DFT results

compound  system  functional  migration barrier in all three directions [eV]
CrB-type SiY  Si_{i} diffusion, path: the easiest that leads in all three directions  r²SCAN on a learned potential's paths  1.22